Calculated properties

MgNiH3 in Pm-3m | DFT-r2SCAN | cell volume per atom 7 Å3/atom
monoclinic NH4MnCl3 in P2_1/c | r²SCAN+U+rVV10 | hole mass 2° off the a-axis 1.8 m_0 | hole eff. mass (2° from ab-plane normal) 14 m_0 | b-axis hole effective mass 30 m_0
Cu2CdSnSe2S2 in C2, Al on Sn's site, in the growth that favours it most | r²SCAN with HSE06 band edges | E_form (EF at midgap) 0.64 eV
tetragonal intermetallic Y3ZnGa2 in I4/mmm, (001) biaxial strain, ε = +3% | SCAN+rVV10 | theoretical electronic band gap 0.0 eV
Y2O2(CO3) in Cmcm | DFT-r2SCAN | modulus of rigidity 57 GPa | Young's modulus 151 GPa
ZnIn2Se4 in I-4, In and Zn on each other's sites, charge: 0 | r²SCAN+rVV10 | total energy change on exchanging the positions of two nearby atoms 0.26 eV
monoclinic lanthanum niobium oxide (LaNb3O9) in C2 | DFT-r2SCAN | C46 -0.1 GPa
trigonal lithium lanthanum arsenide (Li3LaAs2) in P-3m1, (0001) surface plane, outermost layer a half layer of Li, subsurface Li and As | DFT-r2SCAN | change in distance of the outermost Li atoms from the slab midplane on relaxation -0.46 Å
trigonal tungsten titanium carbide (WTiC) in P-3m1 | PET-MAD-S 1.6 (machine-learned potential) | lowest optical phonon frequency at Γ (imaginary shown as negative) 55.89 1/cm
WC-type MoP | phonons alone in r²SCAN, at 300 K | electron λ_mfp (300 K, r2SCAN, any SOC correction applied) 10.7 nm | intrinsic (phonon-limited) resistivity ρe-ph at T = 300 K (r²SCAN plus SOC correction, if any) 11.12 μΩ·cm
cubic InAs (100)/tetragonal Sr4As2O (110) | r²SCAN+rVV10 with HSE06 band edges | valence band step from Sr4As2O to InAs 0.31 eV | conduction band step from Sr4As2O to InAs -1.14 eV
4H-SiC, vacancy–fluorine complex (Va_C–F_C) | DFT-HSE06 (remark: at or just beyond a band edge in HSE06) | (4+/3+) level relative to the valence band maximum -0.02 eV | (4+/3+) level's depth below the conduction band minimum 3.16 eV
triclinic AgCN4H4 in P-1 | DFT-HSE06 | ε_inf 3.37 | n 1.84 | optical anisotropy Δn 0.436 | sub-gap reflectivity R 0.087 | electronic polarisability 9.84 Å³ per formula unit
tetragonal silver gallium telluride (AgGaTe2) in I-42d | DFT-HSE06 | highest zone-center phonon frequency of the computed cell 204.0 1/cm
triclinic yttrium lanthanum indium oxide (Y4LaIn3O12) in P-1 | DFT-r2SCAN | electron band mass 0.44 m_0
rhombohedral calcium scandium zirconium oxide (CaSc2ZrO6) in R3 | DFT-r2SCAN | formation enthalpy -3.7 eV per atom
rhombohedral bismuth indium selenide (BiInSe3) in R3m, substitutional nitrogen impurity at the selenium site (N_Se), Wyckoff 3a (0, 0, 0.39), at the chemical potential limit that most favors the defect | r²SCAN+rVV10 with HSE06 band edges | formation energy at the VBM for charge state +1 3.94 eV | formation energy at the VBM for charge state 0 3.33 eV | formation energy at the VBM for charge state -1 3.33 eV
tetragonal yttrium iron platinum carbide (Y2FePtC) in P4/mmm | r²SCAN + spin-orbit coupling | magneto-crystalline anisotropy energy density K_MCA -5.40 MJ/m³ | MCA energy -3.0 meV per magnetic atom
tetragonal intermetallic Hf2Cu2Al in P4/mbm | DFT-r2SCAN | formation enthalpy -0.3 eV per atom
monoclinic zirconium titanium nitride (Zr2Ti2N3) in C2/m, (100) surface plane, outermost layer a half layer of N, subsurface Zr | DFT-r2SCAN | electron work function 4.8 eV
K2SiO2(NH2)2 in P21/c, electrons | HSE06 + spin-orbit coupling | peak thermoelectric power factor per relaxation time at 300 K 2.9 ×10¹⁰ W/(m K² s) | peak thermoelectric power factor per relaxation time at 600 K 8.0 ×10¹⁰ W/(m K² s) | peak thermoelectric power factor per relaxation time at 900 K 15 ×10¹⁰ W/(m K² s)
orthorhombic MgB2C2 in Pnnm | DFT-r2SCAN | highest polar longitudinal optical phonon frequency 1275 1/cm
monoclinic Al6PAs5(010) surface in Cm, 18.0 Å thin film | DFT-HSE06 | surface electron affinity 4.2 eV
MoGeO2 in R-3m, -3% uniaxial strain along [11-20], other dimensions held | HSE12s (remark: without LO-TO splitting) | top zone-centre optical mode 615 1/cm